Simulation summary

At the HSE level, orthorhombic gallium aluminum germanide GaAlGe [Pnma] shows a calculated band gap of 0.00 eV.
At the HISS+SOC level, orthorhombic zirconium niobium boride ZrNbB<sub>4</sub> [Pmma] (2 + 2 superlattice) shows a calculated band gap of 0.00 eV.
At the r2SCAN+rVV10 level, orthorhombic cesium dysprosium cadmium selenide CsDyCdSe<sub>3</sub> [Cmcm] (at 600 K) shows a lattice thermal conductivity (a) of 0.96 W/(m K), a lattice thermal conductivity (b) of 0.32 W/(m K) and a lattice thermal conductivity (c) of 0.73 W/(m K).
According to r2SCAN+rVV10 with HSE06 band edges, the R-3m Ba<sub>2</sub>NF(0001)/P-3m1 CaMg<sub>2</sub>Sb<sub>2</sub>(0001) interface has a valence offset (film less substrate) of -0.30 eV and a conduction offset (film less substrate) of 0.36 eV.
At the r²SCAN level, triclinic Zn<sub>2</sub>Te<sub>2</sub>O<sub>7</sub> [P1] shows a distance to the next valence band of 0.19 eV.
According to r²SCAN, tetragonal tantalum ruthenium aluminum boride Ta<sub>2</sub>Ru<sub>5</sub>AlB<sub>2</sub> [P4/mbm] has a reflectance (450 nm) of 51 %, a reflectance (550 nm) of 51 %, a reflectance (633 nm) of 50 % and a reflectance (650 nm) of 50 %.
According to r²SCAN, β-Cu2V2O7 [C2/c] has a mean phonon frequency (Cu) of 199 cm-1, a mean phonon frequency (V) of 406 cm-1 and a mean phonon frequency (O) of 433 cm-1.
At the GGA-PBEsol level, tetragonal Ni-Au-Cu-Sn compound NiAuCu<sub>2</sub>Sn<sub>8</sub> [I4/mmm] shows a volume of 22.1 Å³/atom.
According to r²SCAN, YbCu4Cd [F-43m] has a mean Bader basin volume (Yb) of 14.7 Å³, a mean Bader basin volume (Cu) of 14.2 Å³ and a mean Bader basin volume (Cd) of 19.0 Å³.
According to PET-OMat-S (machine-learned potential), rhombohedral cobalt platinum ruthenium silicide Co<sub>2</sub>Pt<sub>5</sub>Ru<sub>3</sub>Si<sub>5</sub> [R3m] (remark: without LO-TO splitting) has a highest zone-center phonon of 342 cm-1.
At the r2SCAN+rVV10 level, trigonal AgScP<sub>2</sub>S<sub>6</sub> [P-31c] shows an energy above hull of 0.0 meV/atom, a cohesive energy of 4.08 eV/atom and a density of 3.18 g/cm³.
According to DFT-LDA, tetragonal Ti-Pd-Cu compound TiPd<sub>2</sub>Cu [P4/mmm] has a formation energy of -0.42 eV/atom.
According to GGA-PBEsol, TiHfTaGe6 [P2] (remark: without LO-TO splitting) has a highest zone-center phonon of 278 cm-1.
At the Boltzmann equation in r2SCAN+rVV10 level, orthorhombic CaY<sub>2</sub>Se<sub>2</sub>S<sub>2</sub> [Pnma] (temperature: 300) shows a mean lattice thermal conductivity in r2SCAN with dispersion forces at 300 K of 2.71 W/(m K), a lattice thermal conductivity in its worst direction at 300 K by the Boltzmann equation in r2SCAN of 1.56 W/(m K), a ratio of the best direction's lattice thermal conductivity to the worst's at 300 K by the Boltzmann equation in r2SCAN of 2.72, a mean width of the phonons, as a share of their frequency, at 300 K by the Boltzmann equation in r2SCAN of 1.52 % and a share of the lattice thermal conductivity that is tunnelling between modes at 300 K by the Boltzmann equation in r2SCAN of 9.82 %.
At the r2SCAN+rVV10 level, fibrous red P [P-1] (at 600 K) shows a frequency below which heat is carried in 100 nm grains (50%) of 83 cm-1 and a frequency below which heat is carried in 100 nm grains (90%) of 210 cm-1.
At the r2SCAN+rVV10 level, I41/amd WB(001) on P63/mmc MoS2(0001) (remark: this method failed a lab check: work of separation) shows a work of separation of 0.81 J/m².